Computed values

Q: What does r2SCAN+D3(BJ) give for C8H7SbTe2 (P21)?
A: The cell volume V (36 atoms) is 502.6 Å³.

Task: estimate the GGA-PBEsol result for TiTaMn (I4mm).
Answer: conventional cell volume (6 atoms) 86.89 Å³

Q: What does SevenNet-0 (machine-learned potential) give for CoNi3Cu6 (C2)?
A: The unit cell volume (Z = 2) is 226.9 Å³ and the volume per atom is 11.34 Å³.

Q: What does GGA-PBEsol give for Zr2Ag3 (P4/nmm)?
A: The unit cell volume (10 atoms) is 187.4 Å³ and the volume per atom is 18.74 Å³.

Q: What does r²SCAN give for RbNaS (P4/nmm)?
A: The cell volume is 166.2 Å³ and the number of formula units Z is 2.

Task: estimate the r2SCAN+rVV10 result for Sr3Sc2O5Br2 (I4/mmm).
Answer: unit cell volume 418.3 Å³ and number of formula units Z 2

Task: estimate the r2SCAN+rVV10 result for La2MgS4 (I-42d).
Answer: unit cell volume 634.8 Å³, number of atoms in the cell 28 and volume per atom 22.67 Å³

Task: estimate the rev-vdW-DF2 result for MgY2Te4 (R-3m).
Answer: conventional cell volume (hexagonal axes, 21 atoms) 668.0 Å³

Q: What does r²SCAN give for K2Hf3Se6 (C2/m)?
A: The unit cell volume is 592.9 Å³ and the number of formula units Z is 2.

Task: estimate the GGA-PBE result for Mg2Sb4Te5 (R-3m).
Answer: unit cell volume (hexagonal axes, Z = 3) 1025 Å³

Q: What does r2SCAN+rVV10 give for C9H12O3 (P-1)?
A: The unit cell volume (48 atoms) is 397.0 Å³.

Task: estimate the HSE result for Rb3TaTe4 (I-43m).
Answer: unit cell volume (Z = 2) 708.7 Å³